Computed values

We ran r2SCAN and r2SCAN+rVV10 on BaCuAs in P-6m2 and found that its electronic permittivity is 12.0, its ionic permittivity is 6.62, its refractive index is 3.47, its birefringence is 0.684, its reflectance below the gap is 0.305 and its electronic polarisability is 13.9 Å³ per formula unit.

We ran r²SCAN on Sr4Nb3O10(PO4) in P1 and found that its hole mass (along a) is 0.86 m_e.

When KAlSi7As2 in R3m (temperature: 300) is calculated with Boltzmann equation in PET-MAD, on a structure that the potential relaxed and DFT didn't, the mean lattice thermal conductivity at 300 K by the Boltzmann equation in a learned potential is 12.73 W/(m K), the lattice thermal conductivity in its best direction at 300 K by the Boltzmann equation in a learned potential is 18.26 W/(m K), the lattice thermal conductivity in its worst direction at 300 K by the Boltzmann equation in a learned potential is 1.68 W/(m K), the ratio of the best direction's lattice thermal conductivity to the worst's at 300 K by the Boltzmann equation in a learned potential is 10.87, the mean lattice thermal conductivity with one isotope of each element at 300 K by the Boltzmann equation in a learned potential is 13.24 W/(m K) and the mean width of the phonons, as a share of their frequency, at 300 K by the Boltzmann equation in a learned potential is 0.54 %.

When V6CrCo in Pm-3 is calculated with r²SCAN, the permittivity at 633 nm (ε1) is -10 and the permittivity at 633 nm (ε2) is 39.

When W3Si5B in Cmcm is calculated with r²SCAN, the volume is 12.6 Å³/atom.

We ran linear response in PBEsol on Ti5ON4 in I4/m and found that its electron-phonon coupling λ is 0.65.

We ran PET-OMat-S (machine-learned potential) on La4PAsSb2 in P2/m (-1% axial strain in the [001] direction) and found that its lowest optical phonon at the zone centre (negative if imaginary) is 66.17 cm⁻¹.

When I41/amd HfSiO4(101) on P-43m Cu3TaSe4(110) is calculated with r2SCAN+rVV10, the work of separation is 0.78 J/m², the shortest distance across is 1.96 Å and the interface dipole is -0.51 eV.

When electron transport in PtSnSe4 in P2/m is calculated with HSE06+SOC, the Seebeck coefficient at 300 K (doping 1e+18 per cm³) is -632 μV/K, the Seebeck coefficient at 300 K (doping 1e+19 per cm³) is -434 μV/K, the Seebeck coefficient at 300 K (doping 1e+20 per cm³) is -242 μV/K and the Seebeck coefficient at 300 K (doping 1e+21 per cm³) is -78 μV/K.

We ran r²SCAN on K2Sr2NpO6 in C2/m and found that its volume is 19.0 Å³/atom.

We ran r2SCAN+SOC on electron transport in Sr2CaMoO6 in Fm-3m and found that its Seebeck coefficient at 300 K (doping 1e+18 per cm³) is -626 μV/K, its Seebeck coefficient at 300 K (doping 1e+19 per cm³) is -428 μV/K, its Seebeck coefficient at 300 K (doping 1e+20 per cm³) is -236 μV/K and its Seebeck coefficient at 300 K (doping 1e+21 per cm³) is -86 μV/K.

We ran r²SCAN on La3Pd2Al9 in Immm and found that its states at the Fermi level per eV per atom of its element (La 5d) is 0.65, its states at the Fermi level per eV per atom of its element (La 4f) is 0.051, its states at the Fermi level per eV per atom of its element (Pd 4d) is 0.14 and its states at the Fermi level per eV per atom of its element (Al 3p) is 0.18.

When IrTeCl in P3m1 is calculated with LDA, the lowest optical phonon at the zone centre (negative if imaginary) is 167.2 cm⁻¹.

When AgAuSe2 in P21/c is calculated with r²SCAN (remark: metallic, and in good metals electrons carry most of the heat), the bulk over shear modulus is 3.18, the longitudinal sound speed is 2.73 km/s, the transverse sound speed is 1.28 km/s, the mean sound speed is 1.45 km/s, the Debye temperature is 152 K and the minimum lattice thermal conductivity is 0.37 W/(m K).

When Ba9Sc2Si6O24 in R-3 is calculated with r²SCAN, the electrons per atom (filled shells, O 2p) is 5.2 and the band centre from the valence band top (filled shells, O 2p) is -1.95 eV.

We ran r²SCAN on CaSnB in P-6m2 and found that its wavelength (dip in reflectance) is 580 nm and its reflectance (dip in reflectance) is 27 %.

When Co at the Mg position in Ba2MgAs2 in Cmc21 is calculated with r2SCAN+rVV10 with HSE06 band edges, the emission width at 300 K (hole capture at charge -1) is 0.28 eV.

When electrons in LaLuO3 in R-3c is calculated with r2SCAN+SOC (remark: The electrons are so heavy that they may hop rather than move in bands, which the calculation assumes), the Seebeck coefficient at 600 K (doping 1e+18 per cm³) is -862 μV/K, the Seebeck coefficient at 600 K (doping 1e+19 per cm³) is -664 μV/K, the Seebeck coefficient at 600 K (doping 1e+20 per cm³) is -466 μV/K and the Seebeck coefficient at 600 K (doping 1e+21 per cm³) is -267 μV/K.

When BaO2 in Pnma is calculated with r²SCAN, the vibrational free energy (50 K) is 47 meV/atom, the vibrational free energy (100 K) is 44 meV/atom, the vibrational free energy (200 K) is 27 meV/atom, the vibrational free energy (298 K) is 1 meV/atom, the vibrational free energy (600 K) is -120 meV/atom and the vibrational free energy (1000 K) is -337 meV/atom.

When holes in RuAl2 in Fddd is calculated with HSE06+SOC, the Seebeck coefficient at 600 K (doping 1e+18 per cm³) is 398 μV/K, the Seebeck coefficient at 600 K (doping 1e+19 per cm³) is 217 μV/K and the Seebeck coefficient at 600 K (doping 1e+20 per cm³) is 73 μV/K.

When Sn4TeS3 in Pm is calculated with r2SCAN+rVV10, the lattice thermal conductivity in its best direction at 300 K by the Boltzmann equation in r2SCAN is 2.29 W/(m K).

We ran MACE-MPA-0 (machine-learned potential) on NbWPtCu in Pmm2 (under 8 GPa) and found that its volume is 14.7 Å³/atom.

We ran PET-OMat-S (machine-learned potential) on Ga5PAsSb3 in R3m and found that its lowest optical phonon at the zone centre (negative if imaginary) is 34.35 cm⁻¹.

We ran r²SCAN on CaSc8Pt10 in I4/m and found that its shear modulus is 34 GPa and its Young's modulus is 92 GPa.

When Mg3SeS2 in Cc is calculated with the study of doping limits (r2SCAN, against HSE06's band edges), the n-type doping limit below the conduction-band bottom is -0.659 eV and the p-type doping limit above the valence-band top is 0.47 eV.

We ran r2SCAN+rVV10 on Cs4H2ClF in Imma and found that its mean Bader basin volume (Cs) is 40.1 Å³, its mean Bader basin volume (H) is 20.9 Å³, its mean Bader basin volume (Cl) is 36.1 Å³ and its mean Bader basin volume (F) is 20.2 Å³.

We ran r2SCAN+rVV10 on SnSbSe3 in R3m and found that its states at the Fermi level per eV per atom of its element (Sn 5s) is 0.60, its states at the Fermi level per eV per atom of its element (Sn 5p) is 0.11, its states at the Fermi level per eV per atom of its element (Sb 5s) is 0.14, its states at the Fermi level per eV per atom of its element (Sb 5p) is 0.17 and its states at the Fermi level per eV per atom of its element (Se 4p) is 0.57.

We ran r²SCAN on BiGaGeO5 in C2/c and found that its field gradient Vzz (Bi) is -54.4 ×10²¹ V/m², its field gradient's asymmetry (Bi) is 0.57, its quadrupole coupling size (Bi) is 555 MHz, its highest NQR line (Bi) is 90.0 MHz, its field gradient Vzz (Ga) is -11.3 ×10²¹ V/m² and its field gradient's asymmetry (Ga) is 0.55.

When BaxSr1−xHfO3 (x = 0.5)/Y0.5Bi0.5Sc0.25Lu0.75O3 (substrate: Y0.5Bi0.5Sc0.25Lu0.75O3(001)) is calculated with a dielectric-dependent hybrid+SOC (remark: this method failed a lab check: barrier for electrons), the electron barrier from the first layer into the second is -0.317 eV.

When Cs2Sc2UTe6 in C2/m is calculated with r2SCAN+rVV10, the energy above hull is 8 meV/atom, the cohesive energy is 4.18 eV/atom and the density is 5.22 g/cm³.

When Cd2Ga2O5 in R3m is calculated with HSE06, the mean electron mass is 0.22 m_e.

When VIr3 (110) (Pm-3m) on a TiNb3O6 (10-11) (R-3) substrate is calculated with r2SCAN+rVV10 (remark: this method failed a lab check: work of separation), the work of separation is 2.10 J/m².